{"compound": "Al2NP", "space_group": "P3m1", "system": "(11-20) plane strained biaxially by -0.8%", "method": "PET-OMat-S (machine-learned potential)", "remark": "without LO-TO splitting", "highest-frequency Γ mode without LO–TO splitting [cm⁻¹]": 639}
{"compound": "Ti2CTe2", "space_group": "P-3m1", "method": "r2SCAN+rVV10", "relaxation strain of the exfoliated layer [%]": 0.0, "stacking period per layer in the parent crystal [Å]": 9.97, "closest atomic contact between neighboring layers [Å]": 4.12}
{"compound": "Li6YLuP4", "space_group": "C2/m", "system": "in the Li6YLuAs4 lattice", "method": "r2SCAN+D3(BJ)", "calculated band gap [eV]": 0.66}
{"compound": "InGa2TiBr6", "space_group": "P-1", "method": "r2SCAN+U+rVV10", "electron density-of-states effective mass [m₀]": 2.2, "conduction-band effective DOS at 300 K [cm⁻³]": 8e+19, "energy separation to the next conduction band of the same spin [eV]": 0.06, "effective mass (holes) [m₀]": 0.50, "hole density-of-states effective mass [m₀]": 1.1, "VB effective density of states at 300 K [cm⁻³]": 3e+19}